DFT results

With PET-OMAD-S (machine-learned potential), we obtain for InGa2AlSbP3 [Pm] a volume of the conventional unit cell of 186.5 Å³, a number of atoms in the cell of 8 and a volume per atom of 23.32 Å³.